Calculated properties

Compound & Symmetry & Functional & Cohesion energy calculated with SO coupling [eV/atom] \\
\hline
C$_6$H$_{14}$Cl$_2$N$_2$O$_2$Pt & Pc & r2SCAN+rVV10 & 4.04 \\
MgPtIrO6 & P-31c & r²SCAN & 4.54 \\